First-principles data

- Co(IO₃)₂ (P2₁): r2SCAN cell volume V 265.0 Å³, number of formula units Z 2
- InZr₂Ti (P4/mmm): LDA unit cell volume 80.23 Å³, number of formula units Z 1
- TaWC (Cm): r2SCAN+SOC unit cell volume (Z = 6) 234.6 Å³
- Rb2PbCl4 (I4/mmm): r2SCAN+rVV10 cell volume (Z = 2) 512.1 Å³
- AlHf4N4 (I4/m): PBEsol cell volume 217.7 Å³, number of atoms in the cell 18, volume per atom 12.09 Å³
- Li₃Tl (Fm-3m): PET-OMat-S (machine-learned potential) volume of the unit cell 297.3 Å³, number of formula units Z 4, volume per atom 18.58 Å³
- CsRbNa₂O₂ (P4/nmm): r2SCAN volume of the conventional unit cell (12 atoms) 231.5 Å³
- AlSc₂CSn (P4/mmm): PET-OMAD-S (machine-learned potential) unit cell volume 83.16 Å³, number of formula units Z 1
- GeSn₃O₄ (P4mm): rVV10 volume of the conventional unit cell 142.1 Å³, number of formula units Z 1
- NiPt (C2/m): CHGNet 0.3.0 (machine-learned potential) volume of the unit cell 106.6 Å³, number of atoms in the cell 8
- NaMgP (P4/nmm): r2SCAN conventional cell volume 127.6 Å³, number of formula units Z 2
- Ni2GaAl (P4/mmm): PET-OMAD-S (machine-learned potential) cell volume V 47.19 Å³, number of formula units Z 1
- BaLaCd2Zn2 (P-3m1): HSE06 conventional cell volume (Z = 1) 173.0 Å³, volume per atom 28.84 Å³
- MgGeN₂ (P3m1): PBEsol volume of the unit cell (Z = 1) 47.88 Å³, volume per atom 11.97 Å³
- TiHfCN (R3m): PBEsol cell volume (hexagonal axes, 12 atoms) 128.9 Å³
- Na₃Ni₁₀O₂₀ (P-1): r2SCAN+rVV10 unit cell volume (33 atoms) 374.9 Å³, volume per atom 11.36 Å³
- Ba2N (R-3m): MACE-MPA-0 (machine-learned potential) volume of the unit cell (hexagonal axes) 322.9 Å³, number of atoms in the cell 9
- AsPTe₃ (C2/m): optB88-vdW unit cell volume 590.7 Å³, number of atoms in the cell 20
- Ba₂GaNbO₆ (Pmm2): PET-OMAD-S (machine-learned potential) (remark: doubtful) cell volume 131.4 Å³, number of atoms in the cell 10
- Sr₂HfTiO₆ (P4/m): PBEsol volume of the unit cell 126.8 Å³, number of atoms in the cell 10
- Pt2CoPdNi12 (Fmm2): r2SCAN unit cell volume (64 atoms) 739.2 Å³
- PbSnSSe (Pmm2): rVV10 volume of the unit cell 220.4 Å³, number of formula units Z 2, volume per atom 27.55 Å³
- SrY₂F₈ (C2/m): PET-MAD-S 1.6 (machine-learned potential) cell volume 290.7 Å³, number of atoms in the cell 22, volume per atom 13.21 Å³
- CsLaTc2O6 (Fm-3m): r2SCAN+rVV10 volume of the conventional unit cell 514.0 Å³, number of atoms in the cell 40
- PbRe₂O₆ (R-3m): r2SCAN cell volume (hexagonal axes) 1055 Å³, number of atoms in the cell 81
- Cu₃BiTe₄ (C2/m): PET-OMat-S (machine-learned potential) unit cell volume 403.6 Å³, number of atoms in the cell 16
- As (Pm-3m): r2SCAN conventional cell volume (1 atom) 19.94 Å³, volume per atom 19.94 Å³
- Li2FeTe2 (C2/m): r2SCAN unit cell volume 226.4 Å³, number of formula units Z 2
- Mg3ZnS4 (Cmmm): BLYP+D3 unit cell volume (16 atoms) 287.7 Å³
- Sc₂WMoC₃ (Cm): r2SCAN conventional cell volume (14 atoms) 181.7 Å³, volume per atom 12.98 Å³
- Hg₄SeS₃ (Amm2): HSE06 volume of the unit cell 451.8 Å³, number of formula units Z 2
- RbAu (Pm-3m): PET-OMat-S (machine-learned potential) unit cell volume (2 atoms) 73.91 Å³